According to DFT-r2SCAN, bikitaite (LiAlSi₂O₆·H₂O) (P1) has a frequency of the strongest IR mode of 1104 cm⁻¹, an integrated intensity of the strongest infrared absorption band of 899 km/mol, an infrared intensity sum of 8742 km/mol and a maximum polar-mode LO frequency ω_LO of 3758 cm⁻¹. According to DFT-r2SCAN, skutterudite ThOs₄As₁₂ has a frequency of the strongest IR mode of 192 cm⁻¹, an integrated intensity of the strongest infrared absorption band of 2766 km/mol, an infrared intensity sum of 7458 km/mol and a maximum polar-mode LO frequency ω_LO of 265 cm⁻¹. According to r2SCAN+U and HSE06, BaCaMn₂O₅ (P4/mmm) has a frequency of the strongest IR mode of 522 cm⁻¹, an integrated intensity of the strongest infrared absorption band of 3767 km/mol, an infrared intensity sum of 9609 km/mol and a maximum polar-mode LO frequency ω_LO of 743 cm⁻¹. At the PBEsol+U level, Ni3O4 (Cmmm) shows a frequency of the strongest IR mode of 547 cm⁻¹, an integrated intensity of the strongest infrared absorption band of 1207 km/mol, an infrared intensity sum of 3017 km/mol and a maximum polar-mode LO frequency ω_LO of 659 cm⁻¹. According to r2SCAN and HSE06, Gd₂Si₄CN₆ (P2₁/c) has a frequency of the strongest IR mode of 762 cm⁻¹, an integrated intensity of the strongest infrared absorption band of 2507 km/mol, an infrared intensity sum of 17527 km/mol and a maximum polar-mode LO frequency ω_LO of 1035 cm⁻¹. According to r2SCAN+U and HSE06, Na₄FeO₄ (P-1) has a frequency of the strongest IR mode of 624 cm⁻¹, an integrated intensity of the strongest infrared absorption band of 951 km/mol, an infrared intensity sum of 3552 km/mol and a maximum polar-mode LO frequency ω_LO of 732 cm⁻¹. At the DFT-r2SCAN level, gamma-Li₃VO₄ shows a frequency of the strongest IR mode of 804 cm⁻¹, an integrated intensity of the strongest infrared absorption band of 895 km/mol, an infrared intensity sum of 4754 km/mol and a maximum polar-mode LO frequency ω_LO of 954 cm⁻¹. According to r2SCAN+rVV10 and r2SCAN, K₂NaAlAs₂ (Ibam) has a frequency of the strongest IR mode of 264 cm⁻¹, an integrated intensity of the strongest infrared absorption band of 612 km/mol, an infrared intensity sum of 1279 km/mol and a maximum polar-mode LO frequency ω_LO of 335 cm⁻¹. According to DFT-r2SCAN, KNdPdO₃ (C2/m) has a frequency of the strongest IR mode of 647 cm⁻¹, an integrated intensity of the strongest infrared absorption band of 1104 km/mol, an infrared intensity sum of 3822 km/mol and a maximum polar-mode LO frequency ω_LO of 725 cm⁻¹. At the r2SCAN+U and HSE06 level, NiRhF₆ (R-3) shows a frequency of the strongest IR mode of 570 cm⁻¹, an integrated intensity of the strongest infrared absorption band of 1245 km/mol, an infrared intensity sum of 2313 km/mol and a maximum polar-mode LO frequency ω_LO of 667 cm⁻¹. According to DFT-r2SCAN, ZrW₂O₈ (Pmn2₁) has a frequency of the strongest IR mode of 730 cm⁻¹, an integrated intensity of the strongest infrared absorption band of 2991 km/mol, an infrared intensity sum of 14366 km/mol and a maximum polar-mode LO frequency ω_LO of 1037 cm⁻¹. At the DFT-r2SCAN level, Ag₂ZnScF₇ (Imm2) shows a frequency of the strongest IR mode of 478 cm⁻¹, an integrated intensity of the strongest infrared absorption band of 502 km/mol, an infrared intensity sum of 3130 km/mol and a maximum polar-mode LO frequency ω_LO of 582 cm⁻¹. At the r2SCAN and HSE06 level, Sr₂Mn₂OSe₂F₂ (I4/mmm) shows a frequency of the strongest IR mode of 433 cm⁻¹, an integrated intensity of the strongest infrared absorption band of 1560 km/mol, an infrared intensity sum of 3963 km/mol and a maximum polar-mode LO frequency ω_LO of 500 cm⁻¹. According to r2SCAN+U and HSE06, RbCr3O8 (C2/m) has a frequency of the strongest IR mode of 829 cm⁻¹, an integrated intensity of the strongest infrared absorption band of 3570 km/mol, an infrared intensity sum of 9659 km/mol and a maximum polar-mode LO frequency ω_LO of 1039 cm⁻¹. At the r2SCAN+U and HSE06 level, MnZrO₄ (P2/c) shows a frequency of the strongest IR mode of 492 cm⁻¹, an integrated intensity of the strongest infrared absorption band of 1609 km/mol, an infrared intensity sum of 7719 km/mol and a maximum polar-mode LO frequency ω_LO of 780 cm⁻¹. At the DFT-r2SCAN level, AgGeSbO₅ (C2/c) shows a frequency of the strongest IR mode of 754 cm⁻¹, an integrated intensity of the strongest infrared absorption band of 939 km/mol, an infrared intensity sum of 5344 km/mol and a maximum polar-mode LO frequency ω_LO of 855 cm⁻¹. At the DFT-r2SCAN level, La₆MgSn₂S₁₄ (P3) shows a frequency of the strongest IR mode of 231 cm⁻¹, an integrated intensity of the strongest infrared absorption band of 2391 km/mol, an infrared intensity sum of 11278 km/mol and a maximum polar-mode LO frequency ω_LO of 404 cm⁻¹. According to DFT-r2SCAN, Sm₂O₂Te (I4/mmm) has a frequency of the strongest IR mode of 358 cm⁻¹, an integrated intensity of the strongest infrared absorption band of 2666 km/mol, an infrared intensity sum of 4131 km/mol and a maximum polar-mode LO frequency ω_LO of 546 cm⁻¹. According to DFT-r2SCAN, NaSCN (Pnma) has a frequency of the strongest IR mode of 2112 cm⁻¹, an integrated intensity of the strongest infrared absorption band of 521 km/mol, an infrared intensity sum of 1112 km/mol and a maximum polar-mode LO frequency ω_LO of 2139 cm⁻¹. According to DFT-r2SCAN, Ca2ZnAsN (P21/m) has a frequency of the strongest IR mode of 606 cm⁻¹, an integrated intensity of the strongest infrared absorption band of 1314 km/mol, an infrared intensity sum of 3745 km/mol and a maximum polar-mode LO frequency ω_LO of 679 cm⁻¹. According to r2SCAN and HSE06, GdCuO3 (R-3c) has a frequency of the strongest IR mode of 413 cm⁻¹, an integrated intensity of the strongest infrared absorption band of 1778 km/mol, an infrared intensity sum of 4287 km/mol and a maximum polar-mode LO frequency ω_LO of 664 cm⁻¹. At the r2SCAN+U and HSE06 level, ZnSnVF₆ (P-31c) shows a frequency of the strongest IR mode of 376 cm⁻¹, an integrated intensity of the strongest infrared absorption band of 666 km/mol, an infrared intensity sum of 2786 km/mol and a maximum polar-mode LO frequency ω_LO of 481 cm⁻¹. According to r2SCAN+rVV10 and r2SCAN, HgCdS₂ (P3m1) has a frequency of the strongest IR mode of 193 cm⁻¹, an integrated intensity of the strongest infrared absorption band of 697 km/mol, an infrared intensity sum of 1338 km/mol and a maximum polar-mode LO frequency ω_LO of 297 cm⁻¹. According to DFT-r2SCAN, La2ZnTi2O8 (P-4m2) has a frequency of the strongest IR mode of 296 cm⁻¹, an integrated intensity of the strongest infrared absorption band of 3531 km/mol, an infrared intensity sum of 16962 km/mol and a maximum polar-mode LO frequency ω_LO of 844 cm⁻¹. At the r2SCAN+U and HSE06 level, Mn₂FeGaO₆ (P1) shows a frequency of the strongest IR mode of 470 cm⁻¹, an integrated intensity of the strongest infrared absorption band of 1171 km/mol, an infrared intensity sum of 8878 km/mol and a maximum polar-mode LO frequency ω_LO of 727 cm⁻¹. According to r2SCAN+rVV10 and r2SCAN, MgCdSe2 (I-42d) has a frequency of the strongest IR mode of 282 cm⁻¹, an integrated intensity of the strongest infrared absorption band of 395 km/mol, an infrared intensity sum of 867 km/mol and a maximum polar-mode LO frequency ω_LO of 317 cm⁻¹. At the r2SCAN+rVV10 and r2SCAN level, BaSr₄S₅ (Immm) shows a frequency of the strongest IR mode of 169 cm⁻¹, an integrated intensity of the strongest infrared absorption band of 997 km/mol, an infrared intensity sum of 3525 km/mol and a maximum polar-mode LO frequency ω_LO of 289 cm⁻¹. At the r2SCAN+rVV10 and r2SCAN level, PbSe₃ (P2₁/m) shows a frequency of the strongest IR mode of 82 cm⁻¹, an integrated intensity of the strongest infrared absorption band of 414 km/mol, an infrared intensity sum of 867 km/mol and a maximum polar-mode LO frequency ω_LO of 351 cm⁻¹. At the r2SCAN+U and HSE06 level, AlVAsO₆ (P4₂nm) shows a frequency of the strongest IR mode of 295 cm⁻¹, an integrated intensity of the strongest infrared absorption band of 3772 km/mol, an infrared intensity sum of 11458 km/mol and a maximum polar-mode LO frequency ω_LO of 862 cm⁻¹. At the r2SCAN+rVV10 and HSE06 level, EuIBr (Pnma) shows a frequency of the strongest IR mode of 76 cm⁻¹, an integrated intensity of the strongest infrared absorption band of 51.4 km/mol, an infrared intensity sum of 249 km/mol and a maximum polar-mode LO frequency ω_LO of 153 cm⁻¹. According to DFT-r2SCAN, Zn₂InTaN₄ (Pmn2₁) has a frequency of the strongest IR mode of 648 cm⁻¹, an integrated intensity of the strongest infrared absorption band of 1923 km/mol, an infrared intensity sum of 7953 km/mol and a maximum polar-mode LO frequency ω_LO of 815 cm⁻¹. According to DFT-r2SCAN, LiAuF6 (R-3) has a frequency of the strongest IR mode of 620 cm⁻¹, an integrated intensity of the strongest infrared absorption band of 497 km/mol, an infrared intensity sum of 1766 km/mol and a maximum polar-mode LO frequency ω_LO of 669 cm⁻¹.